| compound | symmetry | functional | result |
|---|---|---|---|
| NiSi3P4 | I-42m | DFT (PBE) | cell volume V (Z = 2) 283.2 Å³ |
| In2PAs | No. 156 | r2SCAN meta-GGA | volume of the conventional unit cell 107.9 Å³; number of formula units Z 1; volume per atom 26.97 Å³ |
| BaMgCuAs2 | No. 119 | r2SCAN meta-GGA | conventional cell volume 230.8 Å³; number of formula units Z 2; volume per atom 23.08 Å³ |
| Ti2MoFe | No. 123 | r2SCAN meta-GGA | unit cell volume 56.93 Å³; number of formula units Z 1; volume per atom 14.23 Å³ |
| L11 PtAg | R-3m | HISS | volume of the conventional unit cell (hexagonal axes, Z = 3) 95.79 Å³; volume per atom 15.97 Å³ |
| WMoS2Se2 | No. 156 | PET-OMat-S+D3(BJ) (machine-learned potential) | volume of the conventional unit cell 223.8 Å³; number of formula units Z 2; volume per atom 18.65 Å³ |
| Ba2La2O5 | No. 14 | DFT (PBEsol) | volume of the unit cell 317.0 Å³; number of atoms in the cell 18 |
| BiCu6Se6 | No. 62 | r2SCAN meta-GGA | unit cell volume 1038 Å³; number of atoms in the cell 52; volume per atom 19.96 Å³ |
| Ti4S4TeSe3 | P3m1 | PBE+D3(BJ) | unit cell volume 240.5 Å³; number of formula units Z 1; volume per atom 20.04 Å³ |
| rock-salt strontium sulphide | - | DFT (PBE) | unit cell volume (Z = 4) 222.7 Å³ |
| Zn4N | No. 221 | vdW-DF2 | conventional cell volume 83.34 Å³; number of atoms in the cell 5 |
| ScZrRhZn | No. 216 | DFT (PBEsol) | cell volume 277.6 Å³; number of formula units Z 4 |
| As4Se5 | No. 4 | r2SCAN meta-GGA | conventional cell volume 562.5 Å³; number of formula units Z 2 |
| HfSi5N8 | No. 6 | r2SCAN meta-GGA | cell volume V 159.2 Å³; number of formula units Z 1 |
| AlNiP | I4/mmm | DFT-LDA | cell volume 153.0 Å³; number of atoms in the cell 12; volume per atom 12.75 Å³ |
| Na4CaTe2Cl2 | No. 139 | SevenNet-l3i5 (machine-learned potential) | unit cell volume 512.1 Å³; number of atoms in the cell 18; volume per atom 28.45 Å³ |